Calculated properties

## fluorite-type LaH2 [Fm-3m, cubic]
PBEsol results
volume of the unit cell (12 atoms): 174.8 Å³
volume per atom: 14.57 Å³

## AlLa2P3 [Pnma, orthorhombic]
HSE06 results
volume of the conventional unit cell (Z = 4): 560.4 Å³